Computed values

LiBeSb in P63mc was studied in HSE06, on the structure from r2SCAN, where its optical dielectric constant ε_∞ calculated with HSE06 equals 11.51.
Within HSE06, on the structure from r2SCAN, BaHf(PO4)2 in C2/m is found to have an optical dielectric constant ε_∞ calculated with HSE06 of 2.72.